Computed values

crystal; symmetry; system; functional; remark; formation energy with Fermi level in mid gap [eV]
B3 magnesium monosulfide; -; hydrogen interstitial defect, growth conditions giving the lowest defect formation energy; r2SCAN with HSE06 band edges; -; 2.06
Mg1 Te3 Zn2; Cc; thulium replacing zinc, 4a site (0.0, 0.25, 0.5), most favorable growth conditions for the defect; r2SCAN+rVV10 with HSE06 band edges; -; 1.44
La3ZnGaSe7; P63; Mg on La's site, in the growth that favours it most; r2SCAN+rVV10 with HSE06 band edges; further charges may be stable; 1.05
tetragonal barium tungsten oxide; -; oxygen self-interstitial, growth conditions giving the lowest defect formation energy; r2SCAN with HSE06 band edges; -; 2.04
B3 Ho1 Li6 O9; P2_1/c; lithium monovacancy, Wyckoff position 4e (0.43, 0.0, 0.32), at the chemical potential limit most favorable to the defect; r2SCAN with HSE06 band edges; further charges may be stable; -0.48
Ba2 C2 F3 O6 Y1; Pbcn; fluorine monovacancy, 4c position, (x, y, z) = (0, 0.1, 0.25), growth chemical potentials minimizing the defect's E_form; r2SCAN with HSE06 band edges; further charges may be stable; 1.00
S1 Sr3 Te2; I4/mmm; nitrogen replacing sulfur, growth conditions giving the lowest defect formation energy; r2SCAN+rVV10 with HSE06 band edges; -; 1.66
ZnAl2GeN4; I-42m; In on Zn's site, in equilibrium with the phases into which the crystal would decompose; r2SCAN with HSE06 band edges; -; 0.86
As3 Ga2 In1; Cc; oxygen replacing arsenic, 4a site (0.36, 0.41, 0.11), most favorable growth conditions for the defect; r2SCAN+rVV10 with HSE06 band edges; -; 1.85
Bi1 Ca2 N1 Sr1; P4/mmm; hydrogen interstitial defect, growth conditions giving the lowest defect formation energy; r2SCAN+rVV10 with HSE06 band edges; further charges may be stable; 0.39
As1 P3 Si2 Zn2; C2; carbon replacing arsenic, growth conditions giving the lowest defect formation energy; r2SCAN with HSE06 band edges; -; 1.68
Bi1 Mg1 Sb1 Sr2; Cmc2_1; oxygen replacing bismuth, growth conditions giving the lowest defect formation energy; r2SCAN+rVV10 with HSE06 band edges; -; 2.20
Gd2S3-type yttrium sesquioxide; Pnma; magnesium replacing yttrium, 4c position, (x, y, z) = (0.18, 0.25, 0.2), growth chemical potentials minimizing the defect's E_form; r2SCAN with HSE06 band edges; -; 0.84
P1 Rh1 Se1; P2_13; rhodium monovacancy, growth conditions giving the lowest defect formation energy; r2SCAN with HSE06 band edges; further charges may be stable; 2.87
Hf2 N2 S1; Immm; hafnium self-interstitial, growth conditions giving the lowest defect formation energy; r2SCAN with HSE06 band edges; further charges may be stable; 1.58
Sc2GeTe4; C2/m; Te vacancy, site 4i at 0.12 0 0.46, in the growth that favours it most; r2SCAN+rVV10 with HSE06 band edges; further charges may be stable; 2.49
ordered W0.5Mo0.5Se2; P-6m2; hydrogen interstitial defect, growth conditions giving the lowest defect formation energy; r2SCAN+rVV10 with HSE06 band edges; further charges may be stable; 1.61
copper(I) dicyanamide (CuC2N3); Cmcm; hydrogen interstitial defect, growth conditions giving the lowest defect formation energy; r2SCAN+rVV10 with HSE06 band edges; -; 1.24
orthorhombic strontium zirconium trioxide; Pnma; strontium monovacancy, growth conditions giving the lowest defect formation energy; r2SCAN with HSE06 band edges; further charges may be stable; 0.57
O6 Sn1 Ti2; P-31m; tin monovacancy, growth conditions giving the lowest defect formation energy; r2SCAN with HSE06 band edges; -; 4.49
Bi3SbSe6; P21/m; Bi vacancy, site 2e at 0.42 0.25 0.85, in the growth that favours it most; r2SCAN+rVV10 with HSE06 band edges; -; 0.92
Mg2Al2Se5; P-3m1; Tb on Mg's site, in the growth that favours it most; r2SCAN+rVV10 with HSE06 band edges; further charges may be stable; -0.23
3R-molybdenum sulfoselenide; -; antisite sulfur on the selenium sublattice, growth conditions giving the lowest defect formation energy; r2SCAN+rVV10 with HSE06 band edges; -; -0.05
ordered Hg0.5Zn0.5S; P-4m2; sulfur self-interstitial, growth conditions giving the lowest defect formation energy; r2SCAN with HSE06 band edges; -; 1.61